DFT results

compound  space group  system  method  volume [Å³ per atom]
MnSnS3  P21/m  spins alternating (010) planes  rev-vdW-DF2  23.0